| formula | symmetry | system | method | (+/0) CTL above the VBM [eV] | donor ionization energy (+/0) [eV] |
|---|---|---|---|---|---|
| tetragonal MgBeSi$_{2}$P$_{4}$ | I$\bar{4}$ | substitutional Al on the Be site ($\mathrm{Al_{Be}}$) | HSE06 | 1.93 | 0.05 |